DFT results

r2SCAN+rVV10 predicts that MnPSe4 (space group C2/m) (at 600 K) has a median free path (heat carriers) of 18 nm, a median speed (heat carriers) of 2.5 km/s and a median lifetime (heat carriers) of 6.5 ps.
DFT-r2SCAN gives TiInBi (space group Ima2) a states at the Fermi level of 0.66 per eV per atom.